Calculated properties

Formula  Space group  Functional  Result
zinc-blende aluminum antimonide  -  SCAN  unit cell volume (8 atoms) 235.2 Å³
tetragonal Sr2MgS2I2  I4/mmm  N12  conventional cell volume (14 atoms) 401.3 Å³
tetragonal UBiTe  P4/nmm  rVV10  unit cell volume 188.7 Å³; number of atoms in the cell 6
monoclinic FeV2O6  C2/m  r²SCAN+U  conventional cell volume 203.9 Å³; number of atoms in the cell 18
wurtzite gallium arsenide  -  DFT (PBEsol)  unit cell volume 90.76 Å³; number of atoms in the cell 4
tetragonal Ge2Si  I4/mmm  r2SCAN meta-GGA  unit cell volume 115.6 Å³; number of formula units Z 2
Cd2MgSTe2  I-4m2  PET-OMAD-S+D3(BJ) (machine-learned potential)  volume of the unit cell 352.9 Å³; number of atoms in the cell 12
monoclinic C5H7N5O2S  P2_1/c  r²SCAN+rVV10  volume of the unit cell (Z = 4) 824.8 Å³
rhombohedral ScAlN2  R-3m  DFT (PBEsol)  conventional cell volume (hexagonal axes, 12 atoms) 116.9 Å³
tetragonal HfZrTiO6  I4mm  MACE-MPA-0 (machine-learned potential)  unit cell volume (Z = 2) 191.0 Å³
tetragonal AgCdAsS4  I-4  r2SCAN meta-GGA  volume of the conventional unit cell (Z = 2) 355.2 Å³; volume per atom 25.37 Å³
orthorhombic TiMoPtAl3  Amm2  HSE06 hybrid DFT  volume of the unit cell (Z = 2) 179.3 Å³
hexagonal Co2RhNiP2  P-62m  SevenNet-l3i5 (machine-learned potential)  unit cell volume (18 atoms) 208.8 Å³
Ca2PdNiZn  Imm2  DFT (PBEsol)  volume of the unit cell 195.8 Å³; number of atoms in the cell 10; volume per atom 19.58 Å³
orthorhombic PbSiO4  Cmmm  DFT (PBEsol)  cell volume V 129.6 Å³; number of atoms in the cell 12
Rb6H4IBr  C2/m  optB88-vdW  unit cell volume (24 atoms) 784.1 Å³
antifluorite dimagnesium carbide  -  PET-OMat-S (machine-learned potential)  cell volume (12 atoms) 163.0 Å³; volume per atom 13.59 Å³
hexagonal LuPt2Al3  P6/mmm  r2SCAN meta-GGA  cell volume (6 atoms) 102.1 Å³
monoclinic Ge4SSe2Te  P2/m  DFT (PBEsol)  conventional cell volume (8 atoms) 175.6 Å³
orthorhombic BaRhZn2  Cmcm  r2SCAN meta-GGA  cell volume (16 atoms) 365.0 Å³
hexagonal Hf6AlGaP  P-6  HSE06 hybrid DFT  unit cell volume (9 atoms) 174.8 Å³
CaZrIr6Si4  P6/mmm  DFT (PBE)  cell volume V (Z = 1) 194.3 Å³
KTlPdClBr3  Pm  HSE06 hybrid DFT  unit cell volume 242.9 Å³; number of atoms in the cell 7
cubic RbBaPt4  F-43m  r²SCAN+rVV10  unit cell volume (24 atoms) 491.5 Å³; volume per atom 20.48 Å³